DFT results

- AlVPd2 (space group P4/mmm, tetragonal): r2SCAN meta-GGA energy above the hull (EAH) 43 meV per atom, cohesive energy 4.70 eV/atom, total DOS at the Fermi energy 0.45 per eV per atom, bare Sommerfeld coefficient 4.24 mJ/(mol K²), volumetric mass density 8.36 g/cm^3
- La3Zn3Al (space group C2/m): r2SCAN meta-GGA energy above the hull (EAH) 31 meV per atom, cohesive energy 3.20 eV/atom, total DOS at the Fermi energy 0.65 per eV per atom, bare Sommerfeld coefficient 10.78 mJ/(mol K²), volumetric mass density 5.97 g/cm^3
- Al2NiSc (space group Cmcm, orthorhombic): r2SCAN meta-GGA vib. entropy (50 K) 3.6 J/(mol K), vib. entropy (100 K) 22.0 J/(mol K), vib. entropy (200 K) 65.2 J/(mol K), vib. entropy (298 K) 98.8 J/(mol K), vib. entropy (600 K) 164.0 J/(mol K), vib. entropy (1000 K) 214.0 J/(mol K)
- Fe2F5·2H2O (space group C2/c): r²SCAN+U heat capacity at 50 K and constant volume 42 J/(mol K), heat capacity at 100 K and constant volume 104 J/(mol K), heat capacity at 200 K and constant volume 183 J/(mol K), heat capacity at 298 K and constant volume 222 J/(mol K), heat capacity at 600 K and constant volume 264 J/(mol K), heat capacity at 1000 K and constant volume 283 J/(mol K)